{"formula": "Ra2AgO3", "sg": "Immm", "xc": "r2SCAN", "reflectance (450 nm) [%]": 14, "reflectance (550 nm) [%]": 16, "reflectance (633 nm) [%]": 21, "reflectance (650 nm) [%]": 27}
{"formula": "hexagonal Co6BGe2", "sg": "P-62m, hexagonal", "xc": "PBEsol", "volume [Å³/atom]": 10.4}
{"formula": "monoclinic FeNiSmCaO6", "sg": "P21, monoclinic", "xc": "r²SCAN+U", "volume [Å³/atom]": 10.9}
{"formula": "triclinic C16H16HgN2O8S2", "sg": "P-1, triclinic", "xc": "r²SCAN+rVV10 shifted to the HSE06 gap", "refractive index at 589 nm (at 33° from a)": 1.63, "refractive index at 589 nm (at 56° from b)": 1.95, "refractive index at 589 nm (at 34° from b)": 2.10}